Calculated properties

monoclinic ordered Mg0.5Cd0.5O (Cm)
functional: DFT-r2SCAN
NLO coefficient d_powder: 8.46 pm/V
largest second-harmonic generation d coefficient for all-parallel polarisations: 14.1 pm/V
Miller's delta: 0.339 pm/V

W4Nb3Mo (Cm), +0.75% biaxial strain in the (001) plane
functional: PET-MAD-S 1.6 (machine-learned potential)
volume: 16.8 Å3/atom

hexagonal In3NiCa3Si2 (P-62m)
functional: DFT-r2SCAN
B0: 64 GPa

tetragonal BiAlPt2Zr2 (I-42d)
functional: DFT-r2SCAN
remark: signs depend on the cell's orientation
second-harmonic generation coefficient d14: 89.4 pm/V

Fm-3m NbN(100) on Fm-3m NaF(100)
functional: r2SCAN+rVV10
remark: this method failed a lab check: work of separation
ideal work of separation (W_sep): 1.38 J/m2

tetragonal Nb3Be2 (P4/mbm), Mo_Nb (12-fold site), 1 out of 18
functional: rMS-RPBEl
remark: doubtful: it includes the strain energy of another functional's geometry
substitution energy: -0.28 eV

tetragonal AuAg2Sc3 (P4/mmm)
functional: DFT-r2SCAN
PDOS(EF) of scandium 3d orbitals per eV per atom of Sc: 0.83
PDOS(EF) of silver 4d orbitals per eV per atom of Ag: 0.063
PDOS(EF) of gold 5d orbitals per eV per atom of Au: 0.085

cubic ScAl3(100)/monoclinic Ni5Ge3(100) junction
functional: r2SCAN+rVV10
ideal work of separation (W_sep): 3.71 J/m2
smallest cross-interface atomic separation: 2.26 Å
Φ(ScAl3) − Φ(Ni5Ge3): -0.38 eV

monoclinic Mo2Er5O12 (C2)
functional: r2SCAN+U
distance between the nearest molybdenum and oxygen atoms: 1.87 Å
distance between the nearest erbium and oxygen atoms: 2.18 Å

monoclinic Cu2GeO3 (Cc), Si_Ge, 25% Si-doped
functional: DFT-PBEsol
calculated energy gap between occupied and unoccupied states: 0.193 eV
calculated widest DOS gap near the Fermi level EF: 0.338 eV

a-Al0.6Sm0.4O1.5/GaN
functional: r2SCAN with hybrid band edges
remark: a learned potential made the glass; this method failed a lab check: barrier for electrons; 4f levels left out
conduction band discontinuity (Al0.6Sm0.4O1.5 relative to GaN): 2.006 eV

tetragonal MoLi6N4 (P42/nmc), conduction electrons
functional: HSE06 + SOC
maximum S²σ/τ at 300 K: 10 ×10¹⁰ W/(m K² s)
maximum S²σ/τ at 600 K: 27 ×10¹⁰ W/(m K² s)
maximum S²σ/τ at 900 K: 39 ×10¹⁰ W/(m K² s)

cubic ZrCs2I6
functional: MS-B86bl
volume: 54.3 Å3/atom

GeP2Se6 (R3), electrons
functional: r2SCAN + SOC
remark: The undoped crystal's own electrons and holes change the coefficient by 10 μV/K or more up to 10¹⁸ per cm³ at 600 K and up to 10¹⁹ at 900 K, and the second set's often at heavier doping and lower temperature too. Those values hang on the gap, and on giving electrons and holes the same relaxation time. r2SCAN usually makes a gap too narrow. HSE06 gives these bands a gap of 1.01 eV
Seebeck coefficient at 300 K and a carrier concentration of 1e+18 cm⁻³: -303 μV K⁻¹
Seebeck coefficient at 300 K and a carrier concentration of 1e+19 cm⁻³: -129 μV K⁻¹
Seebeck coefficient at 300 K and a carrier concentration of 1e+20 cm⁻³: -61 μV K⁻¹
Seebeck coefficient at 300 K and a carrier concentration of 1e+21 cm⁻³: -58 μV K⁻¹

triclinic IrNi9Cr2 (P-1)
functional: DFT-r2SCAN
Cr-projected spin moment magnitude from a calculation with spin-orbit coupling: 2.53 Bohr magnetons
total spin magnetization with SOC: 4.68 μB per formula unit

rhombohedral C18H12Br5Fe2N6S6 (R3)
functional: r2SCAN+rVV10
net spin moment: 0.10 μ_B/atom